DFT results

| Compound | Space group | System | Method | Remark | Result |
|---|---|---|---|---|---|
| CaYIr2Ga | No. 44 | - | r²SCAN | - | N(E_F) including spin-orbit coupling 0.54 per eV per atom |
| MnPd8Cu2 | No. 12 | - | r²SCAN | - | ΔH_f -0.17 eV per atom |
| MnFe4 | No. 87 | - | r²SCAN | - | mean net atomic charge of Mn from Bader analysis 0.29 e; mean net atomic charge of Fe from Bader analysis -0.07 e |
| TaS | No. 194 | - | TPSS | - | ΔH_f -0.70 eV per atom |
| CsRb3Zn2Sn2 | Pm | - | PET-OMAD-S (machine-learned potential) | without LO-TO splitting | top zone-centre optical mode 235 1/cm |
| TiPd5Ge | P4/mmm | - | r²SCAN | - | real part of the dielectric constant at a wavelength of 633 nm 4.4; ε″(633 nm) 43 |
| AgCuPO4(010) | No. 61 | AgCuO2-terminated, with O beneath | r²SCAN | - | magnetic moment within the atomic spheres of the uppermost Cu atoms 0.55 Bohr magnetons |
| ordered Sc0.6Al0.4N | No. 166 | +3% (0001) biaxial strain | HSE06 | - | strain perpendicular to the (0001) plane -1.043 % |
| wurtzite ZnO(11-20) | - | ZnO-terminated, with ZnO beneath | r²SCAN | - | mean tensile surface stress (τ_11 + τ_22)/2 -0.7 N/m |
| ordered Sr0.5Ca0.5O | No. 141 | oxygen self-interstitial (O_i) | r2SCAN with HSE06 band edges | - | zero-phonon line energy E_ZPL for capture of a hole by the defect with charge -2 3.00 eV; d_FC (hole capture, initial charge state -2) 1.36 eV; mean phonon energy ħω for hole capture at q = -2 43 meV; lower limit on the Huang–Rhys factor for hole capture by a center of charge -2 31.7; ΔE_b (classical, nonradiative hole capture, q = -2) 0.50 eV; emission peak energy for radiative hole capture in charge state -2 1.64 eV |
| ScMn2Al5(100) | No. 139 | film 7.8 angstroms in thickness | r²SCAN | - | DOS within ~0.2 eV of E_F 0.485 states/eV per atom; spin polarization near E_F -16.88 %; largest atomic spin magnetic moment 3.965 Bohr magnetons |
| SrCo4O8 | No. 12 | evaluated at temperature T = 300 K | r2SCAN+U | - | phonon frequency below which 50% of the heat is carried for a grain size of 100 nm 215 1/cm; phonon frequency below which 90% of the heat is carried for a grain size of 100 nm 360 1/cm |
| ErMgHg2(331) | No. 225 | - | r²SCAN | - | work function Φ 3.87 eV |
| Pd3Te2Se6 | No. 148 | - | r²SCAN | - | volume per atom 23.4 A^3/atom |
| SnSi5 | No. 156 | under biaxial strain of +3% in the (0001) plane, other dimensions fixed | LDA | - | calculated lowest direct bandgap 0.198 eV |
| YSF | No. 62 | - | HSE06 | - | calculated E_g 4.17 eV |
| Ga2Se2S | Cc | - | r²SCAN | - | n-type DOS effective mass 0.23 mₑ; effective density of states for electrons at T = 300 K 2.8e+18 cm^-3; energy separation to the next conduction band 0.47 eV; hole effective mass 1.3 mₑ; hole density-of-states effective mass 2.6 mₑ; VB effective density of states at 300 K 1.1e+20 cm^-3 |
| Hf2V4Zn3C3 | No. 15 | - | r²SCAN | - | Fermi-level DOS projected onto Hf 5d orbitals (per eV per Hf atom) 0.53; Fermi-level DOS projected onto V 3d orbitals (per eV per V atom) 0.84; Fermi-level DOS projected onto Zn 3d orbitals (per eV per Zn atom) 0.016; Fermi-level DOS projected onto C 2p orbitals (per eV per C atom) 0.057 |
| Cu2Si0.75Ge0.25Se3 | No. 9 | disordered solid solution | r²SCAN | - | mean nearest-neighbour Si–Se distance 2.33 Å; mean nearest-neighbour Ge–Se distance 2.43 Å |
| Nb5Ir | No. 12 | - | r²SCAN | - | ρ_calc 10.53 g cm⁻³; average distance from each atom to its closest neighbor 2.794 Å; a 10.24 Å; lattice constant b 3.308 Å; c-axis lattice parameter 6.454 Å; lattice angle β of the conventional cell 108.6 deg |
| V2MnRh3 | Cmmm | - | r²SCAN | - | average Bader volume of V 9.8 Å^3; average Bader volume of Mn 10.7 Å^3; average Bader volume of Rh 17.1 Å^3 |
| Hg3HfS2Cl6 | No. 14 | - | AMSET (on r2SCAN's bands) | - | μ_e in the photodiode 5.5 cm²/Vs; mobility μ_p of holes in the photodiode material 0.8 cm²/Vs |
| apatite-type Ba2La3Si3O12F | - | evaluated at temperature T = 600 K | r²SCAN | - | lattice component of thermal conductivity (κ_l) 1.5 W/(m K); isotope-pure lattice thermal conductivity (LTC) 1.6 W/(m K); lattice thermal conductivity including grain-boundary scattering (100 nm grains) 1.3 W/(m K); lattice component of thermal diffusivity 0.62 mm²/s; constant-volume heat capacity 2.50 MJ/(m³ K); C_v-weighted anharmonic phonon linewidth as % of frequency 5.4 |
| CaSi on top of AlGaAs2(110) | - | - | r2SCAN with HSE06 band edges | this method failed a lab check: a barrier's change between two contacts on one III–V crystal; this method failed a lab check: a barrier's change between two nitrides or other such compounds on Si or Ge | E_c − E_F at the interface 0.38 eV; E_F − E_v at the interface 1.36 eV |
| RbKTe5 | No. 8 | - | r2SCAN+rVV10 | - | m_e* (27° from [101]) 0.061 mₑ; m_e* (13° from [10−1]) 1.9 mₑ; electron effective mass m_e* along the b direction 2.6 mₑ |
| KHgF6 | No. 2 | - | HSE06 | - | magnitude of the largest F magnetic moment within atomic spheres 0.32 Bohr magnetons; magnitude of the largest Hg magnetic moment within atomic spheres 0.21 Bohr magnetons |
| Sc3Al8Ge(100) | No. 12 | - | r²SCAN | - | surface energy per unit area 1.24 J m-2 |
| Ca8BiPTe4Br2 | No. 21 | - | PBEsol | - | ΔH_f -1.55 eV per atom |
| amorphous Hf51Zr29Lu12Ti8 oxide | - | - | r2SCAN+rVV10 | a learned potential made the glass | mean Born effective charge of hafnium 5.03 e; mean Born effective charge of lutetium 3.82 e; mean Born effective charge of oxygen -2.51 e; mean Born effective charge of titanium 4.57 e; mean Born effective charge of zirconium 5.07 e |
| CoPt2Cu | - | (110)-oriented slab, thickness of about 8 Å, with substitution of the outermost Co by Ir | LDA | - | DOS within ~0.2 eV of E_F 1.194 states/eV per atom; spin polarization near E_F -29.52 %; largest atomic spin magnetic moment 1.924 Bohr magnetons |
| LaAuOS | No. 67 | - | r²SCAN | - | energy above the convex hull 0.0 meV atom⁻¹; cohesive energy (E_coh) 5.50 eV per atom; ρ_calc 8.16 g cm⁻³; energy of formation including the spin-orbit interaction -2.207 eV per atom |
| Gd3OSF5 | No. 6 | - | HSE06 | - | calculated smallest direct gap 4.69 eV |